First-principles data

With r²SCAN+rVV10, we obtain for the MgF2(100)/SnSe(100) [Pnma] interface an interface separation energy of 0.23 J m⁻², a minimum distance across the interface d_min of 2.99 angstrom and a dipole-induced potential shift at the interface of -0.15 eV.

With r²SCAN+rVV10, we obtain for the Ag(110)/CaZrO3(001) interface, fit 2 (remark: this method failed a lab check: work of separation) an interface separation energy of 0.901 J m⁻².

With r²SCAN+rVV10, we obtain for the ScSi(001)/KI(100) interface (remark: this method failed a lab check: work of separation) an interface separation energy of 0.53 J m⁻².

With r²SCAN+rVV10, we obtain for the Ge2ON2(110)/LaRhO3(110) interface an interface separation energy of 2.30 J m⁻², a minimum distance across the interface d_min of 1.80 angstrom and a dipole-induced potential shift at the interface of 2.44 eV.

With r²SCAN+rVV10, we obtain for the CdF2(111)/XeF4(100) interface an interface separation energy of 0.261 J m⁻², a minimum distance across the interface d_min of 2.40 angstrom and a dipole-induced potential shift at the interface of 0.424 eV.

Calculations on the LaRu2(110)/PrMg(110) interface with r²SCAN+rVV10 yield an interface separation energy of 2.88 J m⁻², a minimum distance across the interface d_min of 2.52 angstrom and a contact potential of 0.0742 eV.

With r²SCAN+rVV10, we obtain for the TmN(100)/PtS(101) interface an interface separation energy of 1.55 J m⁻², a minimum distance across the interface d_min of 2.28 angstrom and a dipole-induced potential shift at the interface of -1.30 eV.

Calculations on the TbAs(100)/Bi2Se3(0001) interface with r²SCAN+rVV10 (remark: this method failed a lab check: work of separation) yield an interface separation energy of 0.47 J m⁻².

Calculations on the YPd3(110)/ZrOS(110) interface with r²SCAN+rVV10 (remark: this method failed a lab check: work of separation) yield an interface separation energy of 1.82 J m⁻².

With r²SCAN+rVV10, we obtain for the CsF(100)/PbSe(100) interface an interface separation energy of 0.36 J m⁻², a minimum distance across the interface d_min of 3.07 angstrom and a dipole-induced potential shift at the interface of -1.57 eV.

Calculations on Pnma Ni3B(010) on P63mc BeO(10-10) with r²SCAN+rVV10 (remark: this method failed a lab check: work of separation) yield an interface separation energy of 1.86 J m⁻².

With r²SCAN+rVV10, we obtain for Ca(111) on TaN-ended Ta2N(−12−11) (ε-Fe2N structure) a work of interfacial separation per unit area of 2.08 J m⁻², a work of adhesion (capped at twice the metal surface energy) of 1.12 J m⁻², a θ_c of 0 ° and an interfacial separation of 2.58 angstrom.

Calculations on I41/amd In2S3(001) on Pm-3m SrTiO3(100) with r²SCAN+rVV10 yield an interface separation energy of 1.03 J m⁻², a minimum distance across the interface d_min of 2.22 angstrom and a dipole-induced potential shift at the interface of 2.96 eV.

Calculations on the K2HgO2(001)/Sc2Si2O7(110) interface with r²SCAN+rVV10 yield an interface separation energy of 0.56 J m⁻², a minimum distance across the interface d_min of 2.04 angstrom and a dipole-induced potential shift at the interface of -3.34 eV.

Calculations on Fm-3m MgO(100) on Fd-3m Ge(100), fit 3 with r²SCAN+rVV10 yield an interface separation energy of 0.358 J m⁻², a minimum distance across the interface d_min of 2.85 angstrom and a dipole-induced potential shift at the interface of -0.309 eV.

Calculations on the ZnIn2Se4(100)/KMnF3(100) interface with r²SCAN+rVV10 yield an interface separation energy of 0.249 J m⁻², a minimum distance across the interface d_min of 2.72 angstrom and a dipole-induced potential shift at the interface of 0.178 eV.

Calculations on the Ni3Sn4(001)/AlAs(100) interface with r²SCAN+rVV10 (remark: this method failed a lab check: work of separation) yield an interface separation energy of 1.28 J m⁻².

Calculations on the NaCl(110)/tetragonal PbTiO3(100) interface with r²SCAN+rVV10 yield an interface separation energy of 0.881 J m⁻², a minimum distance across the interface d_min of 2.40 angstrom and a dipole-induced potential shift at the interface of 0.888 eV.

With r²SCAN+rVV10, we obtain for the Cu2CdSiS4(010)/LiI(111) interface an interface separation energy of 0.360 J m⁻², a minimum distance across the interface d_min of 2.48 angstrom and a dipole-induced potential shift at the interface of 0.600 eV.

With r²SCAN+rVV10, we obtain for the Sc3InN(110)/YCu5(0001) interface an interface separation energy of 2.75 J m⁻², a minimum distance across the interface d_min of 2.23 angstrom and a contact potential of -1.68 eV.

With r²SCAN+rVV10, we obtain for the CsS(011)/cubic ZnS(110) interface an interface separation energy of 0.206 J m⁻², a minimum distance across the interface d_min of 3.52 angstrom and a dipole-induced potential shift at the interface of -0.775 eV.

With r²SCAN+rVV10, we obtain for Mo(110) on SrO-terminated cubic perovskite-structured SrTiO3(001) (remark: this method failed a lab check: a work of adhesion's change between two substrates) a work of interfacial separation per unit area of 1.04 J m⁻², a work of adhesion (capped at twice the metal surface energy) of 1.04 J m⁻² and a θ_c of 134 °.

Calculations on the SrS(100)/KMnF3(100) interface with r²SCAN+rVV10 yield an interface separation energy of 1.37 J m⁻², a minimum distance across the interface d_min of 2.40 angstrom and a dipole-induced potential shift at the interface of 0.537 eV.

With r²SCAN+rVV10, we obtain for the Si2CN4(100)/SrTe(100) interface an interface separation energy of 0.593 J m⁻², a minimum distance across the interface d_min of 2.55 angstrom and a dipole-induced potential shift at the interface of 0.362 eV.

With r²SCAN+rVV10, we obtain for Fm-3m AgBr(110) on Pca21 HfO2(110) an interface separation energy of 0.981 J m⁻², a minimum distance across the interface d_min of 2.13 angstrom and a dipole-induced potential shift at the interface of 1.15 eV.

With r²SCAN+rVV10, we obtain for the Zr5Te4(100)/Ga2AsP(100) [zincblende (110)] interface (remark: this method failed a lab check: work of separation) an interface separation energy of 0.85 J m⁻².

Calculations on the Cu(111)/Ag3AsS3(11-20) interface with r²SCAN+rVV10 (remark: this method failed a lab check: work of separation) yield an interface separation energy of 1.47 J m⁻².

With r²SCAN+rVV10, we obtain for the ZnF2(100)/AlInP2(100) [zincblende (110)] interface, fit 2 an interface separation energy of 1.71 J m⁻², a minimum distance across the interface d_min of 1.76 angstrom and a dipole-induced potential shift at the interface of -0.873 eV.

Calculations on the CoSi2(111)/CuAlSe2(101) interface with r²SCAN+rVV10 (remark: this method failed a lab check: work of separation) yield an interface separation energy of 1.22 J m⁻².

Calculations on the As2Se3(010)/ZnIn2Te4(100) interface with r²SCAN+rVV10 yield an interface separation energy of 0.16 J m⁻², a minimum distance across the interface d_min of 3.42 angstrom and a dipole-induced potential shift at the interface of 0.05 eV.

Calculations on Fm-3m Pt(110) on F-43m VFeSb(110) with r²SCAN+rVV10 (remark: this method failed a lab check: work of separation) yield an interface separation energy of 4.15 J m⁻².

Calculations on the Ta3N5(001)/ScAlN2(100) [wurtzite (11-20)] interface with r²SCAN+rVV10 yield an interface separation energy of 2.47 J m⁻², a minimum distance across the interface d_min of 1.93 angstrom and a dipole-induced potential shift at the interface of 0.761 eV.